Calculated properties

Within r²SCAN, the vanadium chromium germanide V2Cr3Ge [No. 194] is found to have an ε_2^inter(0.5 eV) of 75, an ε_2^inter(0.75 eV) of 56, an ε_2^inter(1 eV) of 60, an ε_2^inter(1.25 eV) of 53, an ε_2^inter(1.5 eV) of 45 and an ε_2^inter(2 eV) of 32.